Formula & Space group & Case & Functional & Remark & Result \\
\hline
Sn$_{2}$O$_{3}$ & R$\bar{3}$, no. 148 & vacant O site (VO) & r²SCAN+rVV10 with HSE06 band edges & - & transition level above valence band (-1/-2) 2.53 eV; transition level below conduction band (-1/-2) 0.68 eV \\
TiTeO$_{4}$ & Pna2$_{1}$, no. 33 & - & r²SCANh & - & volume 11.9 Å³/atom \\
AgCaF$_{6}$ & P$\bar{1}$, no. 2 & - & HSE06 & - & electronic permittivity 3.99; refractive index 2.00; birefringence 0.878; reflectance below the gap 0.111; electronic polarisability 13.2 Å³ per formula unit \\
Au$_{4}$PtBa$_{8}$ & R$\bar{3}$m, no. 166 & - & r2SCAN & - & unscreened plasma energy of free electrons 1.84 eV; least unscreened plasma energy over polarisations 1.71 eV; lowest plasmon 2.95 eV; width of clear window above plasmon 0.00 eV; plasmonic quality −ε1/ε2 at 633 nm 0.86; sunlight absorbed by an opaque piece 43 % \\
PtRh$_{2}$Mg$_{6}$ & P4$_{2}$/mnm, no. 136 & - & r2SCAN & - & unscreened plasma energy of free electrons 4.42 eV; least unscreened plasma energy over polarisations 4.24 eV; lowest plasmon 9.45 eV; plasmonic quality −ε1/ε2 at 633 nm 0.42; sunlight absorbed by an opaque piece 34 %; daylight through a 10 nm film 33 % \\
Ir$_{3}$LaRa$_{4}$O$_{12}$ & C2/m, no. 12 & - & r2SCAN & - & electron density of states mass 5.6 m_e; effective density of conduction states at 300 K 3.3e+20 per cm³; distance to the next conduction band of its spin 0.61 eV; hole mass 3.3 m_e; hole density of states mass 6.6 m_e; effective density of valence states at 300 K 4.3e+20 per cm³ \\
FeNi2 & I4/mmm & (110) surface, 3.5 Å film & PBEsol & - & work function 4.83 eV \\
C54 TiSi$_{2}$ & Fddd, no. 70 & (001) in-plane biaxial strain of -3.6% & PBEsol & without LO-TO splitting & top optical phonon 451 cm-1 \\
(10$\bar{1}$1)-oriented Ni$_{31}$Si$_{12}$ surface & P321, no. 150 & outermost layer Ni, subsurface NiSi & r2SCAN & - & work function 4.66 eV \\
CoMo$_{2}$B$_{2}$ & Immm, no. 71 & (001) in-plane biaxial strain of +0.5% & r2SCAN & - & lowest optical phonon at the zone centre (negative if imaginary) 217.2 cm⁻¹ \\
wurtzite BeO & P63mc & vacancy of Be next to a vacancy of Be & HSE06 & v_Be–v_Be(+2) can rearrange into a lower defect; v_Be–v_Be can rearrange into a lower defect & net spin moment (charge +2) 6 μB \\
Ir$_{3}$WTi$_{4}$ & I4/mmm, no. 139 & - & r2SCAN & - & plasma energy (a) 4.4 eV; plasma energy (c) 3.0 eV \\